Simulation summary

formula	space group	functional	remark	result
DyBO3	Pnma	DFT-r2SCAN	4f moments left out	magnetic moment 0.00 μB/formula unit
InGa3N4	Cm	DFT-HSE06	-	total spin moment 0.00 μB per formula unit
Hf3Zn3C	Fd-3m	DFT-r2SCAN	-	total magnetic moment 0.00 μB/formula unit
TiV2	P6/mmm	DFT-r2SCAN	the magnetic order is undecided	total magnetic moment 0.57 μB/formula unit
NaSc3Hf2N6	P-3m1	DFT-r2SCAN	-	magnetic moment 0.00 μB/formula unit
AuGaSn	P4/nmm	DFT-r2SCAN	-	net moment per formula unit 0.00 μB
FeNi5	C2/m	DFT-r2SCAN	-	net magnetic moment 6.47 μB per formula unit
NdPt2SiGe	I4mm	DFT-PBEsol	another spin order may be lower	total magnetic moment 3.46 μB per formula unit
Cr5O8	C2/m	DFT-r2SCAN	-	net magnetic moment 8.00 μB per formula unit
NaMgSb	P4/nmm	r2SCAN+rVV10	-	net moment m per formula unit 0.00 μB
TcCd7As16	I222	r2SCAN+rVV10	-	net moment m per formula unit 0.00 μB
MnV5O12	C2/m	r2SCAN+U	-	total spin moment per formula unit 8.00 μB
Cs2LiCr3F10	C2/m	r2SCAN+U	the magnetic order is undecided	net moment per formula unit 3.00 μB
CsAg2VSe3S	P1	DFT-r2SCAN	-	total spin moment 0.00 μB/formula unit
Fe2NiPtB4	Pm	DFT-PBEsol	-	total magnetic moment 0.31 μB per formula unit
Tl2ZnBr4	P212121	r2SCAN+rVV10	-	total magnetic moment per formula unit 0.00 μB
Co2NbSi	I4/mmm	DFT-r2SCAN	-	net magnetic moment 2.99 μB/formula unit
NiWSiO6	P-1	r2SCAN+U	the magnetic order is undecided	magnetic moment 1.00 μB/formula unit
K2Mn(SeO3)2	R-3m	DFT-r2SCAN	-	magnetic moment 0.00 μB/formula unit
1T-SnSe2	-	HSE06+D3	-	net moment per formula unit 0.00 μB
Be7O6S	R3	DFT-r2SCAN	-	net moment m per formula unit 0.00 μB
Sr3VSb3	Cmme	DFT-r2SCAN	-	total spin moment per formula unit 0.00 μB
BaIrSnO6	P312	HSEsol	not the ground state	magnetic moment 3.00 μB per formula unit
L10 NiFe	P4/mmm	DFT-PBE	-	magnetic moment 3.15 μB per formula unit